First-principles data

[r2SCAN] defect chalcopyrite HgGa2S4 in I-4: Fröhlich α (electrons) = 0.848, electron polaron binding energy = 23 meV, effective mass of the electron polaron = 0.25 mₑ, αh = 1.71, Eb (hole polaron) = 47 meV